## Cr3NRh (space group Pm-3m, No. 221), without spin polarization
r2SCAN meta-GGA results
density: 8.37 g/cm³
cohesive energy: 4.22 eV/atom
states at Fermi level: 1.38 per eV per atom

## GaN: GaN with 1 Mg, 2 O and 1 H added, and 1 N removed, in charge state −2, structure 06f17f
PBEsol results
energy from the start: -0.77 eV

## Sc2Cr3O12 (scandium chromate) (space group P213, No. 198)
r2SCAN meta-GGA results
volume: 17.4 Å³/atom

## As2Au3CsNa2 (space group R-3m, No. 166)
r²SCAN+rVV10 results
bulk modulus: 34 GPa